r²SCAN+rVV10 run on a-Ge0.26Te0.24Se0.5 (remark: a learned potential made the glass) finished: density = 4.64 g/cm³
r²SCAN+rVV10 run on Ca3MgTe4 (Cmmm) finished: calculated change in the smallest direct energy gap per unit volumetric strain = 2.86 eV, K = 43.8 GPa